Simulation summary

Calculations on Ca2Ir (Fm-3m, no. 225) with GGA-PBEsol yield a unit-cell volume of 311.0 Å³ and a number of atoms in the cell of 12.

Calculations on Ag2CdSiSTe3 (Cm) with revPBE0 yield a unit cell volume (16 atoms) of 475.2 Å³.

With r2SCAN+SOC, we obtain for Ga4Sn2TeS (I-4, no. 82) a conventional cell volume of 438.3 Å³ and a number of formula units Z of 2.

Calculations on Rb2ClBr (P4mm, no. 99) with GGA-PBE yield a unit cell volume (12 atoms) of 413.3 Å³.

With r²SCAN, we obtain for Ag3AuTe2 (I4132) a unit cell volume (Z = 8) of 1145 Å³.

With LDA+U, we obtain for Cu3VS3Te (R3m, no. 160) a volume of the conventional unit cell (hexagonal axes, Z = 3) of 478.1 Å³.

Calculations on ZrNi2P2 (I4/mmm, no. 139) with LDA yield a volume of the conventional unit cell (Z = 2) of 125.0 Å³.

Calculations on La2ZnRhO6 (R-3, no. 148) with r²SCAN yield a conventional cell volume (hexagonal axes, 30 atoms) of 370.5 Å³.

Calculations on NbAu3 (Pmmn, no. 59) with SevenNet-0 (machine-learned potential) yield a cell volume V of 143.0 Å³, a number of formula units Z of 2 and a volume per atom of 17.88 Å³.

Calculations on strontium iron tungstate (Sr2FeWO6) (P4cc, no. 103) with r2SCAN+U yield a volume of the conventional unit cell (Z = 2) of 258.8 Å³.

Calculations on bismuth oxyselenide (Bi2O2Se) (Fmmm, no. 69) with MACE-MPA-0 (machine-learned potential) yield a cell volume V (20 atoms) of 381.3 Å³.

With PET-MAD-S 1.6+D3(BJ) (machine-learned potential), we obtain for RbAuS2 (P4/mbm) a unit cell volume (8 atoms) of 207.7 Å³.

Calculations on GaGeSb2 (R-3m, no. 166) with HSE yield a cell volume (hexagonal axes) of 284.6 Å³ and a number of formula units Z of 3.

With r²SCAN, we obtain for HfPtS2 (R-3m, no. 166) a cell volume V (hexagonal axes) of 242.8 Å³ and a number of formula units Z of 3.

With r2SCAN+SOC, we obtain for ZrV2N (P4/nmm, no. 129) a unit cell volume of 104.2 Å³ and a number of formula units Z of 2.

Calculations on Rb2PbAs2 (Ibam, no. 72) with r²SCAN yield a volume of the unit cell of 770.1 Å³ and a number of formula units Z of 4.